Calculated properties

Within HSE, In substituting for Al in Ti3ZnAl (C2/c) (1 in 6) is found to have a substitution energy of 0.32 eV.
Within r2SCAN+D3(BJ), Se substituting for Te in Na2SiTeO6 (R3) (1 in 4) is found to have a substitution energy of 2.18 eV.
Within vdW-DF2, a substitutional I impurity at the Se site (site 1 of 2) in triclinic Mo2SeTe3 (P1, triclinic) (on 1 of 4 sublattice sites) (remark: doubtful: it includes the strain energy of another functional's geometry) is found to have a substitution energy of 0.97 eV.
Within HSE, a substitutional S impurity at the Sb site (site 2 of 4) in rhombohedral GaAl7As4Sb4 (R3m, rhombohedral) (on 1 of 12 sublattice sites) (remark: doubtful: it includes the strain energy of another functional's geometry) is found to have a substitution energy of 0.23 eV.
Within DFT-LDA, a substitutional Hg impurity at the Zn site (next to 6 Cu and 6 Zn) in tetragonal Cu4Zn5 (I4/mmm, tetragonal) (on 1 of 15 sublattice sites) (remark: doubtful: it includes the strain energy of another functional's geometry) is found to have a substitution energy of 0.28 eV.
A substitutional Zn impurity at the Al site (site 2 of 2) in tetragonal HgAl2S4 (I-4, tetragonal) (on 1 of 16 sublattice sites) was studied in r²SCAN, where its substitution energy equals 2.84 eV.
Within MACE-MPA-0 (machine-learned potential), a substitutional O impurity at the N site (next to 1 Al and 3 Ga) in trigonal InGa3Al2N6 (P31m, trigonal) (on 1 of 18 sublattice sites) is found to have a substitution energy of -2.04 eV.
A substitutional As impurity at the Pd site in A15 V3Pd (on 1 of 8 sublattice sites) was studied in vdW-DF3-opt2, where its substitution energy equals -1.44 eV.